{"compound": "MgTe", "space_group": "P-3m1", "method": "LDA", "unit cell volume (4 atoms) [Å³]": 123.4, "volume per atom [Å³]": 30.84}
{"compound": "RbTe2Se6", "space_group": "R-3m", "method": "PBEsol", "conventional cell volume (hexagonal axes) [Å³]": 1826, "number of formula units Z": 6}
{"compound": "KTP-type TlTiO(PO4)", "method": "revPBE", "volume of the conventional unit cell [Å³]": 950.4, "number of formula units Z": 8}
{"compound": "KCrSnS4", "space_group": "Pm", "method": "r2SCAN", "unit cell volume (7 atoms) [Å³]": 172.5, "volume per atom [Å³]": 24.64}
{"compound": "CsNaCdO2", "space_group": "I-4m2", "method": "r2SCAN", "unit cell volume [Å³]": 195.3, "number of formula units Z": 2}
{"compound": "InBi", "space_group": "Pm-3m", "method": "PBE", "unit cell volume [Å³]": 59.43, "number of atoms in the cell": 2, "volume per atom [Å³]": 29.72}
{"compound": "Ag3P", "space_group": "Pm-3m", "method": "PBEsol", "unit-cell volume [Å³]": 105.1, "number of atoms in the cell": 4, "volume per atom [Å³]": 26.27}
{"compound": "ordered Hg0.5Zn0.5Se0.5Te0.5", "space_group": "P3m1", "method": "Stillinger-Weber (force field)", "volume of the unit cell (4 atoms) [Å³]": 110.8}
{"compound": "AlP3", "space_group": "R-3m", "method": "optPBE-vdW", "unit cell volume (hexagonal axes, 24 atoms) [Å³]": 423.2}
{"compound": "L12 YPt3", "space_group": "Pm-3m", "method": "r2SCAN", "unit cell volume [Å³]": 68.80, "number of formula units Z": 1}
{"compound": "TlNO2", "space_group": "Amm2", "method": "r²SCAN+rVV10", "conventional cell volume [Å³]": 129.1, "number of formula units Z": 2}
{"compound": "Cs3ErAs2", "space_group": "Pccm", "method": "r2SCAN", "conventional cell volume (12 atoms) [Å³]": 521.0, "volume per atom [Å³]": 43.42}